1. B2 ScIr (space group Pm-3m, #221): r2SCAN unit cell volume 33.14 Å³, number of atoms in the cell 2, volume per atom 16.57 Å³